Calculated properties

We ran HSE06 hybrid DFT on TaNTe in R-3m and found that its calculated bandgap is 0.00 eV. We ran AM05+U on cubic perovskite BaNiO₃ in No. 221 (lattice parameters set to SrNiO₃ values) and found that its calculated bandgap is 0.00 eV. We ran HSE06 hybrid DFT on SrSi(BO₃)₂ in No. 148 and found that its calculated bandgap is 7.51 eV. When Hf₂V₃Pt in No. 166 (uniaxial [0001] strain of -1.5%) is calculated with HSEsol+SOC, the calculated bandgap is 0.00 eV. We ran r2SCAN meta-GGA on Nd₂₈C₂O₄₁ in No. 147 (remark: 4f levels left out) and found that its calculated bandgap is 4.04 eV. When Li₆Bi₂O₇ in No. 14 is calculated with HSE06 hybrid DFT, the calculated bandgap is 0.00 eV. When C₈H₁₀MnN₁₂ in No. 2 is calculated with HSE06 hybrid DFT, the calculated bandgap is 2.48 eV. We ran r2SCAN meta-GGA on K₂Na₂Eu₄Nb₂O₁₃ in No. 15 and found that its calculated bandgap is 0.42 eV. When La3FeC4 in C2/m is calculated with r2SCAN meta-GGA, the calculated bandgap is 0.00 eV. We ran r2SCAN meta-GGA on Y3PN5 in I4/mcm and found that its calculated bandgap is 0.00 eV. When ordered Al₁.₅Ga₀.₅TiO₅ in No. 8 is calculated with HSE06 hybrid DFT, the calculated bandgap is 4.74 eV. When La₆ThUO₈Te₅ in No. 107 is calculated with r2SCAN meta-GGA (remark: without spin-orbit coupling), the calculated bandgap is 0.00 eV. When Ge₂H₁₂B₂N₂ in No. 14 is calculated with rSCAN, the calculated bandgap is 4.28 eV. We ran BEEF-vdW on a (100)-oriented surface of Ir₃Co in No. 44 (8.1 Å slab) and found that its calculated bandgap is 0.00 eV. When CaMgTi4O10 in Amm2 is calculated with DD-r2SCANH, the calculated bandgap is 6.12 eV. We ran HSE06 hybrid DFT on CaGd₄O₇ in No. 12 and found that its calculated bandgap is 4.95 eV.